DFT results

At the r2SCAN level, Y2MnCu3Ga4 (P-4m2) shows an average Bader volume of Y of 16.0 Å^3, an average Bader volume of Mn of 15.1 Å^3, an average Bader volume of Cu of 16.9 Å^3 and an average Bader volume of Ga of 18.5 Å^3.
According to r2SCAN, LaNi<sub>2</sub>Ge (Pmma) has an average Bader volume of La of 21.9 Å^3, an average Bader volume of Ni of 13.4 Å^3 and an average Bader volume of Ge of 22.7 Å^3.
According to r2SCAN+rVV10, C<sub>13</sub>H<sub>11</sub>BrN<sub>2</sub>O (P-1) has an average Bader volume of C of 9.9 Å^3, an average Bader volume of H of 6.0 Å^3, an average Bader volume of O of 16.9 Å^3, an average Bader volume of N of 14.7 Å^3 and an average Bader volume of Br of 35.2 Å^3.
According to r2SCAN, Tb2CoGe2 (C2/m) has an average Bader volume of Tb of 17.9 Å^3, an average Bader volume of Co of 16.8 Å^3 and an average Bader volume of Ge of 23.6 Å^3.
According to r2SCAN, praseodymium orthoaluminate (PrAlO<sub>3</sub>) (Pm-3m) has an average Bader volume of Pr of 15.7 Å^3, an average Bader volume of Al of 3.0 Å^3 and an average Bader volume of O of 11.6 Å^3.
According to r2SCAN+rVV10, FeSn<sub>2</sub>(CN)<sub>6</sub> (P-3) has an average Bader volume of Fe of 7.8 Å^3, an average Bader volume of Sn of 25.6 Å^3, an average Bader volume of C of 10.0 Å^3 and an average Bader volume of N of 18.5 Å^3.
At the r2SCAN+rVV10 level, Rb<sub>2</sub>Ge<sub>2</sub>S<sub>5</sub> (C2/c) shows an average Bader volume of Rb of 28.4 Å^3, an average Bader volume of Ge of 12.8 Å^3 and an average Bader volume of S of 34.7 Å^3.
At the r2SCAN level, Li<sub>3</sub>Pd<sub>2</sub>Ga<sub>3</sub> (R3m) shows an average Bader volume of Li of 3.3 Å^3, an average Bader volume of Pd of 23.9 Å^3 and an average Bader volume of Ga of 18.1 Å^3.
At the r2SCAN level, NiNb3S6 (P6322) shows an average Bader volume of Ni of 10.2 Å^3, an average Bader volume of Nb of 13.0 Å^3 and an average Bader volume of S of 20.9 Å^3.
According to r2SCAN, YMgAl<sub>4</sub> (Immm) has an average Bader volume of Y of 16.8 Å^3, an average Bader volume of Mg of 6.8 Å^3 and an average Bader volume of Al of 23.9 Å^3.
At the r2SCAN+U level, SnV<sub>6</sub>O<sub>12</sub> (R-3) shows an average Bader volume of Sn of 9.6 Å^3, an average Bader volume of V of 7.7 Å^3 and an average Bader volume of O of 11.2 Å^3.
At the r2SCAN+U level, RbNiSbF<sub>6</sub> (P3) shows an average Bader volume of Rb of 26.8 Å^3, an average Bader volume of Ni of 9.3 Å^3, an average Bader volume of Sb of 18.9 Å^3 and an average Bader volume of F of 15.6 Å^3.
According to r2SCAN, KPdPuS3 (Cmcm) has an average Bader volume of K of 21.5 Å^3, an average Bader volume of Pd of 19.4 Å^3, an average Bader volume of Pu of 18.6 Å^3 and an average Bader volume of S of 28.5 Å^3.
According to r2SCAN, La<sub>2</sub>Ni<sub>4</sub>AuGe<sub>3</sub> (P-4m2) has an average Bader volume of La of 20.6 Å^3, an average Bader volume of Ni of 14.5 Å^3, an average Bader volume of Au of 21.1 Å^3 and an average Bader volume of Ge of 18.3 Å^3.
According to r2SCAN+rVV10, Ba2LaYSe4 (P2/m) has an average Bader volume of Ba of 28.1 Å^3, an average Bader volume of La of 23.3 Å^3, an average Bader volume of Y of 16.8 Å^3 and an average Bader volume of Se of 36.1 Å^3.
According to r2SCAN, Hf<sub>2</sub>BSe (R-3m) has an average Bader volume of Hf of 13.4 Å^3, an average Bader volume of B of 16.9 Å^3 and an average Bader volume of Se of 24.4 Å^3.
According to r2SCAN, Au<sub>4</sub>Zn<sub>3</sub> (Im-3m) has an average Bader volume of Au of 21.3 Å^3 and an average Bader volume of Zn of 11.1 Å^3.
At the r2SCAN level, ZrCuAuAl (P-6m2) shows an average Bader volume of Zr of 14.3 Å^3, an average Bader volume of Cu of 17.0 Å^3, an average Bader volume of Au of 26.4 Å^3 and an average Bader volume of Al of 9.9 Å^3.
At the r2SCAN level, PdCr<sub>2</sub>S<sub>4</sub> (Fd-3m) shows an average Bader volume of Pd of 19.6 Å^3, an average Bader volume of Cr of 9.5 Å^3 and an average Bader volume of S of 21.3 Å^3.
According to r2SCAN, Y2Si2O7 (P21/m) has an average Bader volume of Y of 12.4 Å^3, an average Bader volume of Si of 2.9 Å^3 and an average Bader volume of O of 15.8 Å^3.
At the r2SCAN+rVV10 level, C<sub>32</sub>H<sub>28</sub>Br<sub>2</sub>N<sub>8</sub>O<sub>2</sub> (P-1) shows an average Bader volume of C of 10.1 Å^3, an average Bader volume of H of 6.2 Å^3, an average Bader volume of O of 15.8 Å^3, an average Bader volume of N of 15.8 Å^3 and an average Bader volume of Br of 35.9 Å^3.
At the r2SCAN level, NbFeB (P-62m) shows an average Bader volume of Nb of 12.1 Å^3, an average Bader volume of Fe of 10.9 Å^3 and an average Bader volume of B of 10.4 Å^3.
At the r2SCAN level, La<sub>2</sub>Pd<sub>3</sub>ZnGe<sub>4</sub> (P-4m2) shows an average Bader volume of La of 21.8 Å^3, an average Bader volume of Pd of 20.4 Å^3, an average Bader volume of Zn of 15.4 Å^3 and an average Bader volume of Ge of 18.7 Å^3.
According to r2SCAN, elemental gallium (Ga) (C2/m) has an average Bader volume of Ga of 18.1 Å^3.